Simulation summary

- C10H12N8S2Zn [#15]: r2SCAN+rVV10 computed band gap 4.24 eV